| Crystal | Symmetry | Theory | Remark | E_f [eV/atom] | observed |
|---|---|---|---|---|---|
| AlNiPt2 | P4/mmm | optB86b-vdW | - | -0.67 | - |
| Pb2TeSe4S2 | C2 | DFT (r2SCAN) | doubtful: it includes the strain energy of another functional's geometry | -0.12 | - |
| CoPS3 | C2/m | r²SCAN+D4 | - | -0.38 | - |
| SnF2 | C2/m | r²SCAN+rVV10 | - | -2.40 | SnF2 (monoclinic, C2/c): formation enthalpy = -649 kJ/mol |
| O5VY2 | P212121 | r²SCAN+U | - | -3.42 | - |
| F3Sb | Pnma | r²SCAN+rVV10 | - | -2.50 | F3Sb (Ama2): formation enthalpy = -915.9 kJ/mol (298 K) |
| BaCuMg | P-62m | DFT (r2SCAN) | - | 0.01 | - |
| Ag2MgPd3 | Cmmm | DFT (r2SCAN) | - | -0.32 | - |
| Cu3La3O20Sr6Ti3 | Cm | DFT (r2SCAN) | - | -2.94 | - |
| CuIr2Nb | P4/mmm | hybrid DFT (HSE06) | - | -0.43 | - |
| Co3Ir3Mo2 | Amm2 | DFT (r2SCAN) | - | -0.14 | - |
| Al2Ca6O | C2/m | DFT (LDA) | doubtful: it includes the strain energy of another functional's geometry | -0.85 | - |
| Ca2O4Pt | Pbca | DFT (r2SCAN) | - | -2.18 | - |
| AsCoNi | P-62m | OFR2 | - | -0.15 | - |
| HfAu | P4/nmm | MACE-MPA-0 (a learned potential that was trained on PBE), at its own relaxed structure and not DFT's | - | -0.55 | - |
| HfPtTe6Zr | Cm | hybrid DFT (HSE06) | doubtful: it includes the strain energy of another functional's geometry | -0.81 | - |